Computed values

| Compound | Space group | Theory | Remark | Result |
|---|---|---|---|---|
| AgAlSnS4 | I-4 | r²SCAN | - | net magnetic moment 0.00 μB per formula unit |
| TlCuAl2Te4 | Amm2 | HSE06+D3 | - | net moment 0.00 μB/formula unit |
| Co7Ge | Fm-3m | HSE06 | - | M_tot 11.81 μB per formula unit |
| CaLa2Te4 | R-3m | r2SCAN+rVV10 | - | total magnetic moment 0.00 μB/formula unit |
| ZrMo2N4 | Pbcn | r²SCAN | - | total spin moment 0.00 μB/formula unit |
| NpPd2Ge2 | I4/mmm | LDA+SOC | other calculations of this phase find no net moment | net moment per formula unit 3.23 μB |
| MnFe3Al2 | Cmmm | r²SCAN | - | total magnetic moment per formula unit 10.3 μB |
| Sc3Ir2Co | Cmmm | r2SCAN+rVV10 | - | net moment 0.33 μB/formula unit |
| Li3TlI4 | I-42m | PBE | - | total magnetization per formula unit 0.00 μ_B |
| MnAl3Cr4O12 | P-1 | r2SCAN+U | - | magnetic moment per formula unit 0.00 μB |
| Co2Pt2SiGe | P-6m2 | PBE | another spin order may be lower | net moment per formula unit 1.90 μB |
| Ba2DySbO6 | Fm-3m | PBEsol+SOC | other calculations of this phase find no net moment | M_tot 4.91 μB per formula unit |
| Hf2AsTe | R3m | r²SCAN | - | total magnetic moment 0.00 μB per formula unit |
| BaFeTeO6 | P312 | r²SCAN | doubtful: the run may have ended in a false, metastable or unconverged electronic or spin state | magnetic moment per formula unit 4.00 μB |
| Zr7TiCo2Ag6 | I4mm | PBEsol | another spin order may be lower | magnetic moment 1.37 μB/formula unit |
| InSnF7 | P21 | r2SCAN+rVV10 | - | net magnetic moment 0.00 μB per formula unit |
| NbRhSb | P63mc | PBE | - | total magnetic moment 0.00 μB per formula unit |
| BaSrPrSbO6 | F-43m | revTPSS | other calculations of this phase find no net moment | net moment 2.0 μB/formula unit |
| RbIn2TiCl6 | R3 | BLYP | another spin order may be lower | magnetic moment 1.0 μB per formula unit |
| joegoldsteinite (manganese thiochromite) | - | r2SCAN+rVV10 | - | magnetic moment 6.00 μB/formula unit |
| Ba3Ca2Si2N6 | C2/c | HSE06 | - | magnetic moment 0.00 μB per formula unit |
| Ba2Cu2CoO2Se2 | I4/mmm | r²SCAN | another spin order may be lower | total magnetic moment 2.71 μB/formula unit |
| Hf4Ir2Pd2Sn2SbAs | C2 | r²SCAN | - | magnetic moment 0.00 μB per formula unit |
| EuMg5 | P6/mmm | LDA+U | another spin order may be lower | magnetic moment 7.26 μB/formula unit |
| La8NiIr5 | I-4 | r²SCAN | - | magnetic moment 0.00 μB/formula unit |
| NiFe3O6 | Cm | r2SCAN+U | - | magnetic moment 2.0 μB/formula unit |
| (C8H12N2)(Br2) | Immm | r2SCAN+D4 | - | magnetic moment 0.00 μB/formula unit |
| Mn3ZnO4 | R-3m | SCAN | another spin order may be lower | magnetic moment per formula unit 15.00 μB |
| MnFe5In4 | P4/mmm | PBEsol+SOC | another spin order may be lower | net magnetic moment 11.77 μB/formula unit |
| Ga2S5 | C2/c | HSE06+D3 | - | net moment per formula unit 0.00 μB |
| IrSiP | Pmn21 | r²SCAN | - | magnetic moment 0.00 μB per formula unit |
| PdBrF | Pmmn | r2SCAN+rVV10 | - | magnetic moment per formula unit 0.00 μB |